Simulation summary

At the r²SCAN level, BiSbS [P3m1] shows a density of 6.73 g/cm³, an energy above competing phases of 27 meV/atom, a cohesive energy of 2.81 eV/atom and a states at Fermi level of 0.05 per eV per atom.

According to HSE, a pair made of Zn-site Mg and antisite Ga on the Zn sublattice in monoclinic IGZO [No. 10] (an ordered alloy) has a binding energy (positive if they attract) (Ga_Zn(+1) + Mg_Zn(0) → Ga_Zn–Mg_Zn(+1)) of 0.01 eV.

According to r²SCAN, orthorhombic IrGa<sub>3</sub> [No. 44] has a mean interband ε2 from 800 to 2500 nm of 20.

At the r²SCAN level, Zr6Ru7Ga16 [Fm-3m] shows a bulk modulus of 150 GPa.

At the r²SCAN level, rhombohedral LaY<sub>3</sub>Al<sub>8</sub> [No. 160] shows an elastic constant (C11) of 157 GPa, an elastic constant (C12) of 37.9 GPa, an elastic constant (C13) of 45.5 GPa, an elastic constant (C33) of 150 GPa, an elastic constant (C44) of 65.8 GPa and an elastic constant (C14) of 7.5 GPa.

At the r²SCAN level, monoclinic Mg<sub>8</sub>RuAg<sub>2</sub> [No. 12] shows a field gradient Vzz (Ru) of -2.19 ×10²¹ V/m², a field gradient's asymmetry (Ru) of 0.57, a quadrupole coupling size (Ru) of 24.3 MHz, a highest NQR line (Ru) of 6.91 MHz, a field gradient Vzz (Ag) of -3.33 ×10²¹ V/m² and a field gradient's asymmetry (Ag) of 0.82.

According to r2SCAN+rVV10, triclinic C<sub>19</sub>H<sub>13</sub>ClN<sub>2</sub> [No. 2] has a hole mass (at 20° from [111]) of 10 m_e, a hole mass (at 22° from a) of 16 m_e and a hole mass (at 8° from [01−1]) of 30 m_e.

According to PBEsol+SOC, tetragonal La<sub>2</sub>IrIn<sub>8</sub> [No. 123] has a phonon-limited resistivity at 300 K of 24.0 μΩ cm.